{"formula": "F8In2NaW", "sg": "No. 12", "xc": "r²SCAN+U", "minimum tungsten–fluorine bond distance d_min [Å]": 1.95, "minimum indium–fluorine bond distance d_min [Å]": 2.21, "minimum sodium–fluorine bond distance d_min [Å]": 2.28}
{"formula": "C19H8AuCl10Tl", "sg": "No. 2", "xc": "r²SCAN+rVV10", "theoretical Eg^dir [eV]": 2.73, "theoretical fundamental gap including spin–orbit effects [eV]": 2.58}
{"formula": "Al3Pt12Sb", "sg": "No. 123", "xc": "r²SCAN", "principal EFG component Vzz at the Sb site [×10²¹ V/m²]": 6.97, "asymmetry parameter of the electric field gradient at Sb": 0.00, "magnitude of CQ(Sb) [MHz]": 91.5, "highest zero-field quadrupole resonance frequency of the Sb nuclei [MHz]": 27.5}
{"formula": "N2Pu2Rh", "sg": "No. 139", "xc": "r²SCAN", "density of states at the Fermi energy including spin-orbit interaction [per eV per atom]": 0.80}
{"formula": "CoHfV2", "sg": "No. 160", "case": "non-spin-polarized", "xc": "r²SCAN", "theoretical Eg [eV]": 0.00}
{"formula": "SrCu7O12", "sg": "Im-3", "xc": "r²SCAN", "stiffness coefficient c11 [GPa]": 301, "stiffness coefficient c12 [GPa]": 139, "stiffness coefficient c44 [GPa]": 75.9}
{"formula": "ordered Ba0.5Ca0.5CO3", "sg": "No. 11", "case": "at 300 kelvin", "xc": "r²SCAN", "upper cut-off frequency enclosing 50% of the integrated spectral thermal conductivity κ(ω) [cm^-1]": 47, "upper cut-off frequency enclosing 90% of the integrated spectral thermal conductivity κ(ω) [cm^-1]": 206}
{"formula": "B9MgN", "sg": "No. 166", "xc": "r²SCAN", "static εr": 14.7}
{"formula": "Sc6Al2N", "sg": "Fm-3m", "xc": "r²SCAN", "bulk modulus B0 [GPa]": 83}
{"formula": "Ag2La4O", "sg": "No. 139", "xc": "the RPA on the bulk modulus (on r²SCAN's orbitals)", "B0 (RPA) [GPa]": 66.9}
{"formula": "In8IrY2", "sg": "No. 123", "xc": "r²SCAN", "mean Bader charge on yttrium atoms [e]": 1.47, "mean Bader charge on iridium atoms [e]": -1.37, "mean Bader charge on indium atoms [e]": -0.20}
{"formula": "B2O6SrY", "sg": "No. 148", "xc": "r²SCAN", "stiffness coefficient c15 [GPa]": -6.2}
{"formula": "ScTe3Tl", "sg": "No. 36", "case": "constrained to the ScInTe3 lattice", "xc": "r²SCAN+D3(BJ)", "minimum optical phonon frequency ω_min at the Γ point (imaginary modes negative) [cm^-1]": 21.60}
{"formula": "GeLi2Te4Zn", "sg": "No. 82", "xc": "GGA-PBEsol", "E_f [eV per atom]": -0.47}
{"formula": "CuInTe2", "sg": "I-42d", "case": "holes", "xc": "HSE06 with spin–orbit coupling", "S (600 K, doping 1e+18 cm⁻³) [uV/K]": 530, "S (600 K, doping 1e+19 cm⁻³) [uV/K]": 334, "S (600 K, doping 1e+20 cm⁻³) [uV/K]": 156, "S (600 K, doping 1e+21 cm⁻³) [uV/K]": 55}
{"formula": "AlAsIn2P2", "sg": "No. 8", "xc": "HSE", "minimum distance from In to its nearest neighbors [Å]": 2.523, "longest In bond length in the first coordination shell [Å]": 2.664}
{"formula": "BaGePt", "sg": "No. 62", "xc": "r²SCAN", "magnitude of CQ(Ge) [MHz]": 48.7, "highest zero-field quadrupole resonance frequency of the Ge nuclei [MHz]": 7.62}
{"formula": "diplatinum silicide (100)/calcium sulfide (100) stack", "xc": "r²SCAN+rVV10 with HSE06 band edges", "remark": "this method failed a lab check: a barrier's change between two metals on one substrate", "n-type barrier height [eV]": 1.13, "p-type barrier height [eV]": 2.27}
{"formula": "SrCoGa2", "sg": "Cmcm", "xc": "r²SCAN", "maximum spin moment within an atomic sphere [μ_B]": 1.40}
{"formula": "skutterudite iridium triarsenide", "xc": "r²SCAN", "bulk modulus B0 [GPa]": 143, "measured": "bulk modulus 150 GPa (skutterudite)"}
{"formula": "B6ReTm2", "sg": "No. 55", "xc": "r²SCAN", "mean Bader charge on thulium atoms [e]": 1.66, "mean Bader charge on rhenium atoms [e]": 0.23, "mean Bader charge on boron atoms [e]": -0.59}
{"formula": "MgPt2Si", "sg": "No. 63", "xc": "r²SCAN", "V/N [A^3/atom]": 15.4}
{"formula": "SSe3Zn4", "sg": "No. 215", "xc": "r²SCAN", "ν of the strongest IR band [cm^-1]": 210, "maximum IR mode intensity [km/mol]": 663, "summed IR intensity ΣI_IR [km/mol]": 1635, "highest longitudinal-optic (LO) polar mode frequency [cm^-1]": 305}
{"formula": "Mg5O6Zn", "sg": "No. 12", "case": "N-for-O substitution (N_O), 4i site at (0.25, 0, 0.75)", "xc": "r²SCAN with HSE06 band edges", "ZPL of the conduction-band-to-defect transition (initial charge state 0) [eV]": 3.36, "lattice relaxation energy for electron capture by the 0 charge state [eV]": 1.15, "avg. phonon energy (e⁻ capture at q = 0) [meV]": 69, "S (Huang–Rhys, lower bound) for e⁻ capture at q = 0": 16.7, "photoluminescence peak energy for radiative recombination of a conduction-band electron with the defect in charge state 0 [eV]": 2.21}